DFT results

Au3P11 [Cm]
functional: DFT (r2SCAN)
hole mass (at 8° from c): 0.15 m_e
hole mass (along b): 0.42 m_e
hole mass (at 8° from the normal to the bc plane): 0.74 m_e

CaGe(PO₄)₂ [C2/c]
functional: DFT (r2SCAN)
hole mass (at 25° from the normal to the ab plane): 1.4 m_e
hole mass (along b): 1.8 m_e
hole mass (at 25° from a): 7.6 m_e

CoPa₂SnO₈ [Cmmm]
functional: r2SCAN+U
hole mass (along b): 3.0 m_e
hole mass (along c): 13 m_e
hole mass (along a): 15 m_e

Ca₃RhO₆ [R3̄]
functional: DFT (r2SCAN)
hole mass (in the ab plane): 6.9 m_e
hole mass (along c): 6.7 m_e

ZrP₂S₈ [P4̄n2]
functional: r2SCAN+rVV10
hole mass (along c): 0.64 m_e

beta-LiUO₂(AsO₄) [P1̄]
functional: DFT (r2SCAN)
hole mass (at 6° from a): 8.3 m_e
hole mass (at 6° from the normal to the ac plane): 12 m_e

Ac₂WN₄ [C2/m]
functional: DFT (r2SCAN)
hole mass (at 20° from c): 1.3 m_e
hole mass (at 20° from the normal to the bc plane): 1.7 m_e
hole mass (along b): 2.2 m_e

Ac₃CrN₅ [I4/mcm]
functional: DFT (r2SCAN)
hole mass (in the ab plane): 0.56 m_e
hole mass (along c): 16 m_e